According to PET-OMAD-S (machine-learned potential), tetragonal Au3Ca2Sr (P4/mmm) has a lowest optical phonon frequency at Γ (imaginary shown as negative) of 46.10 cm-1. According to r2SCAN, glassy ZrSi (atomic ratio Zr:Si = 78:22) (remark: a learned potential made the glass) has a density of 6.088 g/cm^3, a ⟨CN⟩ of 12.073, an average bond length of 3.113 Å and a formation energy of -0.345 eV per atom. At the SCAN+rVV10 level, hexagonal ordered NbSe1.5Te0.5 (P-6m2) shows an electronic density of states near the Fermi level (within about 0.4 eV) of 0.770 states/eV per atom. At the r²SCAN+rVV10 level, La4InTe2Se (P2/m) shows a La 5d PDOS at E_F (states/eV/La atom) of 0.72, a La 4f PDOS at E_F (states/eV/La atom) of 0.13, an In 5s PDOS at E_F (states/eV/In atom) of 0.003, an In 5p PDOS at E_F (states/eV/In atom) of 0.58, a Te 5s PDOS at E_F (states/eV/Te atom) of 0.004 and a Te 5p PDOS at E_F (states/eV/Te atom) of 0.083. At the r2SCAN level, hexagonal Pd12Ca (P6/mmm) shows an interband ε_2 averaged over 800–2500 nm of 43. At the r2SCAN level, monoclinic Mo5Ti4 (C2/m) shows a C44 of 23.9 GPa, a C55 of 62.7 GPa, a C66 of 83.1 GPa, a C15 of -3.5 GPa, a C25 of 27.2 GPa and a C35 of -25.6 GPa. At the r²SCAN+rVV10 level, trigonal In2Bi2Te5 (P-3m1) shows an enthalpy of formation of -0.3 eV per atom. According to r²SCAN+rVV10, monoclinic SnCa5Se6 (C2/m) has a C44 of 43.8 GPa, a C55 of 43.9 GPa, a C66 of 34.6 GPa, a C15 of -13.0 GPa, a C25 of 13.0 GPa and a C35 of 0.0 GPa. According to r²SCAN+rVV10, triclinic C15H11MnN12 (P-1) has a ⟨q_Bader⟩(Mn) of 1.70 e, a ⟨q_Bader⟩(C) of 0.21 e, a ⟨q_Bader⟩(N) of -0.50 e and a ⟨q_Bader⟩(H) of 0.10 e. According to r²SCAN+rVV10, trigonal PrSrKBr6 (P-31c) has a density of states effective mass for electrons of 6.7 m₀, a conduction-band effective DOS at 300 K of 4.4e+20 cm⁻³, an energy offset of the second conduction band from the first of 0.00 eV, a hole effective mass of 2.8 m₀, a valence band DOS mass of 4.0 m₀ and an effective density of states for holes at T = 300 K of 2e+20 cm⁻³. According to SOGGA, β-CuPd has an electronic density of states near the Fermi level (within about 0.4 eV) of 1.173 states/eV per atom. At the r²SCAN+rVV10 level, InAsSe (Pnma) (at 300 K) shows a median phonon MFP for thermal transport of 49 nm, a median velocity of the phonons responsible for heat conduction of 1.7 km s⁻¹ and a median heat-carrier lifetime of 28 ps. According to PBEsol, triclinic KHTe (P1) has an a-axis lattice constant of 5.547 Å, a lattice constant b of 5.561 Å and a c-axis lattice parameter of 6.269 Å. At the r2SCAN level, HoVO4 (I41/amd) shows an energy spacing of the two uppermost valence bands of 0.07 eV. According to r²SCAN+rVV10, amorphous Si67La20Al13 oxide (remark: a learned potential made the glass; this method failed its lab check; its conductivities tend to be low) has a k_AF (T = 100 K) of 0.376 W/(m K), a k_AF (T = 150 K) of 0.515 W/(m K), a k_AF (T = 200 K) of 0.613 W/(m K), a k_AF (T = 250 K) of 0.684 W/(m K), a k_AF (T = 400 K) of 0.811 W/(m K) and a k_AF (T = 500 K) of 0.857 W/(m K). At the HISS level, a (100)-oriented tetragonal In8Au surface (I4/mmm) (4.9 Å thick layer) (remark: doubtful: it includes the strain energy of another functional's geometry) shows an E_surf of 0.5 J m-2.